Simulation summary

We ran DFT (r2SCAN) on BiPd2As in R-3m and found that its Fermi-level density of states g(E_F) in the presence of SOC is 0.47 per eV per atom.

We ran DFT (r2SCAN) on Sn4Sr3 in Cmcm and found that its Fermi-level density of states g(E_F) in the presence of SOC is 0.43 per eV per atom.